| Crystal | Space group | Theory | Hole Fröhlich polaron binding energy [meV] | Binding energy Eb of the Frohlich electron polaron [meV] |
|---|---|---|---|---|
| strontiofluorite (SrF2) | - | r2SCAN | 460 | 183 |
| CaZn2As2 | P-3m1 | r2SCAN | 14 | 13 |
| LaYV2O8 | I-4m2, no. 119 | r2SCAN | 265 | 179 |
| CaAl4O7 | C2/c | r2SCAN | 440 | 162 |